First-principles data

Within r2SCAN, rhombohedral magnesium nitride (Mg3N2) [R-3c] (for T = 300 K) is found to have a frequency at 50% cumulative lattice thermal conductivity for 100 nm grains of 162 cm-1 and a frequency at 90% cumulative lattice thermal conductivity for 100 nm grains of 361 cm-1.
Within r2SCAN, the (10-10) surface plane of hexagonal CuBeAlSi2S7 [P6_1] is found to have a surface IP of 5.63 eV.
Holes in monoclinic SnGe2F8 [C2/m] was studied in HSE06+SOC, where its Seebeck coefficient S at T = 900 K and doping concentration 1e+18 cm⁻³ equals 804 μV/K, its Seebeck coefficient S at T = 900 K and doping concentration 1e+19 cm⁻³ equals 606 μV/K, its Seebeck coefficient S at T = 900 K and doping concentration 1e+20 cm⁻³ equals 408 μV/K and its Seebeck coefficient S at T = 900 K and doping concentration 1e+21 cm⁻³ equals 208 μV/K.
AgMgCr4Se8 [F-43m] was studied in r2SCAN, where its magnetic moment equals 0.80 μB per atom.